Calculated properties

LaZnSi (P-6m2) / DFT-r2SCAN / cell volume 67.83 Å³ / number of formula units Z 1
Ga5Al3As2Sb6 (Pm) / DFT-PBEsol / cell volume (16 atoms) 436.5 Å³ / volume per atom 27.28 Å³
cubic Hg4Pt (Im-3m, no. 229) / DFT-PBE / cell volume 260.1 Å³ / number of formula units Z 2
rutile tin(IV) oxide / PET-OMat-S+D3(BJ) (machine-learned potential) / cell volume (6 atoms) 74.52 Å³ / volume per atom 12.42 Å³
orthorhombic cesium vanadium trioxide (Pbcm, no. 57) / r2SCANh / cell volume (Z = 4) 386.6 Å³
MoCoAl10 (R-3) / PET-OMat-S (machine-learned potential) / cell volume (hexagonal axes) 544.3 Å³ / number of atoms in the cell 36 / volume per atom 15.12 Å³
BeZnSe2 (Pmn21) / DFT-PBEsol / cell volume 156.0 Å³ / number of formula units Z 2
orthorhombic CuSi2Y3 (Pnma, no. 62) / DFT-r2SCAN / cell volume 536.2 Å³ / number of atoms in the cell 24 / volume per atom 22.34 Å³
W (Im-3m) / PET-MAD-S 1.6 (machine-learned potential) / cell volume 31.87 Å³ / number of atoms in the cell 2
monoclinic H4SeSr4Te (P2/m, no. 10) / DFT-HSE06 / cell volume (10 atoms) 215.3 Å³
cubic Hf2MnRu (Fm-3m, no. 225) / DFT (LDA) / cell volume (Z = 4) 247.1 Å³ / volume per atom 15.44 Å³
monoclinic C6HfY4Zr (C2/m, no. 12) / DFT-r2SCAN / cell volume 361.4 Å³ / number of atoms in the cell 24
rhombohedral Al2O6PbZr (R32, no. 155) / DFT-PBE / cell volume (hexagonal axes) 324.1 Å³ / number of atoms in the cell 30
monoclinic CoGePt5Si5 (Pm, no. 6) / DFT-r2SCAN / cell volume (Z = 1) 169.7 Å³
orthorhombic Cu4MgRh (Cmmm, no. 65) / DFT-r2SCAN / cell volume 151.8 Å³ / number of formula units Z 2
WPd2Ag (P4/mmm) / DFT-HSE06 / cell volume (Z = 1) 62.08 Å³